Simulation summary

AmO<sub>14</sub>P<sub>4</sub>V<sub>2</sub> (P-1) was studied in r2SCAN+U, where its net magnetic moment μ equals 0.52 Bohr magnetons per atom.

Mg<sub>2</sub>PoS (I-42d) was studied in r2SCAN+rVV10, where its m<sub>h</sub>* (ab plane) equals 5.0 m0 and its hole effective mass along c equals 2.3 m0.